First-principles data

With PBEsol, we obtain for NiAs-type MgSe (P63/mmc) a lowest optical-branch frequency at the BZ center (negative for an imaginary mode) of 125.8 cm-1, an average electronic part of the relative permittivity of 6.713, a directionally averaged long-wavelength refractive index of 2.591 and an optical birefringence (extraordinary minus ordinary) of 0.000. Measurements on MgSe (rock salt, Fm-3m) find an electronic permittivity of 5.9 and a refractive index of 2.44 (at 589 nm).

With r²SCAN, we obtain for stannite Cu2CoSiS4 a m$_e$* in the ab plane of 3.3 m₀ and an effective mass of electrons along the crystallographic c axis of 3.0 m₀.

Calculations on a (001)-oriented slab of Ti$_3$SiC (~12 Å thick, indexed on the ordered crystal's axes, outermost Ti replaced by Ta) with HSE06 yield a WF of 4.23 eV.

With r²SCAN, we obtain for K$_3$PtHS$_2$O$_6$Cl$_2$ (Cmc2$_1$) a mean Bader atomic volume of potassium of 20.7 Å³, a mean Bader atomic volume of platinum of 24.2 Å³, a mean Bader atomic volume of hydrogen of 1.1 Å³, a mean Bader atomic volume of sulfur of 6.5 Å³, a mean Bader atomic volume of chlorine of 33.4 Å³ and a mean Bader atomic volume of oxygen of 17.6 Å³.